First-principles data

Cd2Zn3S4Se in R3m; Stillinger-Weber (force field); unit-cell volume (hexagonal axes) 663.3 Å³; number of formula units Z 3
Pt5AgP in P4/mmm; r2SCAN+rVV10; unit-cell volume (Z = 1) 107.3 Å³; volume per atom 15.33 Å³
NaGa5O8 in Cm; HSE06 hybrid DFT; unit-cell volume (28 atoms) 295.4 Å³
Ta8Nb2Hg4C5 in P-3m1, #164; r2SCAN meta-GGA; unit-cell volume (Z = 1) 301.9 Å³
Zn4SbP3I4 in Cm; rev-vdW-DF2; unit-cell volume (24 atoms) 693.4 Å³
Nb2Pt in I4/mcm, #140; AM05; unit-cell volume 208.1 Å³; number of formula units Z 4
monoclinic strontium aluminate; r2SCAN meta-GGA; unit-cell volume (28 atoms) 383.3 Å³
K2Mo2O7 in P-1; r2SCAN meta-GGA; unit-cell volume (Z = 2) 351.8 Å³
Zn4Si in I-42m, #121; HSE06 hybrid DFT; unit-cell volume 176.6 Å³; number of atoms in the cell 10
NaLiTi2Ir2Sn2 in P-4m2, #115; HSE06 hybrid DFT; unit-cell volume 127.2 Å³; number of formula units Z 1; volume per atom 15.90 Å³
Cs2AgYCl6 in Fm-3m, #225; DFT (PBE); unit-cell volume 1274 Å³; number of formula units Z 4
ditungsten carbide in Pbcn, #60; PET-OMat-S (machine-learned potential); unit-cell volume 151.9 Å³; number of atoms in the cell 12
Ag4CuIn3 in P2/m, #10; PET-OMat-S (machine-learned potential); unit-cell volume (8 atoms) 154.9 Å³
Sc3VO6 in R3, #146; DFT (PBEsol); unit-cell volume (hexagonal axes) 333.1 Å³; number of atoms in the cell 30
Ir3AgCu2Al2 in Pmmm; HSE06 hybrid DFT; unit-cell volume 108.2 Å³; number of formula units Z 1
Li2CrO3 in Cmc21, #36; r2SCAN+U; unit-cell volume (Z = 4) 253.7 Å³
potassium fluoroselenite in P21/m, #11; MACE-MPA-0 (machine-learned potential); unit-cell volume (10 atoms) 207.3 Å³; volume per atom 20.73 Å³
NaAlTe2 in I-42d, #122; r2SCAN meta-GGA; unit-cell volume (Z = 4) 541.4 Å³
RhCu4Al5 in P4/mmm, #123; LAK; unit-cell volume (Z = 1) 133.8 Å³
Bi7Ir(PO4)8 in P1; r2SCAN+rVV10; unit-cell volume 580.8 Å³; number of atoms in the cell 48; volume per atom 12.10 Å³
ordered GaAs0.2Sb0.8 in R3m, #160; DFT (PBEsol); unit-cell volume (hexagonal axes, 30 atoms) 822.3 Å³; volume per atom 27.41 Å³
TlAs in Pm-3m, #221; DFT (PBEsol); unit-cell volume (Z = 1) 46.29 Å³
Ti2WB6 in R-3m; PET-OMat-S (machine-learned potential); unit-cell volume (hexagonal axes, 27 atoms) 231.6 Å³
MgCuAlTe3 in Cm, #8; PET-OMat-S+D3(BJ) (machine-learned potential); unit-cell volume 345.1 Å³; number of atoms in the cell 12